- Mo2V (#63): DFT (r2SCAN) ΔE_f -0.12 eV/atom
- WZnN2 (#186): rSCAN (remark: doubtful: it includes the strain energy of another functional's geometry) ΔE_f -0.47 eV/atom
- MgZnSe2 (Pna21): GAM (remark: doubtful: it includes the strain energy of another functional's geometry) ΔE_f -0.66 eV/atom
- NiFe2V (#166): DFT (r2SCAN) (remark: doubtful) ΔE_f 0.10 eV/atom
- CuPd3Zr2 (#99): DFT (r2SCAN) ΔE_f -0.67 eV/atom
- GaTaTi2C2 (#194): DFT (r2SCAN) ΔE_f -0.88 eV/atom
- Lu8Ca3SrO16 (#115): DFT (r2SCAN) ΔE_f -3.63 eV/atom
- RhAsS (#198): DFT (r2SCAN) ΔE_f -0.74 eV/atom
- Cs2SnTe3O12 (R-3m): DFT (r2SCAN) ΔE_f -1.46 eV/atom
- BaPbWO6 (P312): r2SCAN+rVV10 ΔE_f -2.16 eV/atom
- RbC2AsO6 (#15): DFT (r2SCAN) ΔE_f -1.45 eV/atom
- In2Au2La (#139): DFT (r2SCAN) ΔE_f -0.70 eV/atom
- Pu2AgK3O9 (#164): DFT (r2SCAN) ΔE_f -2.11 eV/atom
- YInSc2N4 (#65): DFT (PBEsol) ΔE_f -1.42 eV/atom
- SrB2PbS6 (#148): BEEF-vdW ΔE_f -0.70 eV/atom
- Cs2Al2As2O7 (Imm2): r2SCAN+rVV10 ΔE_f -2.35 eV/atom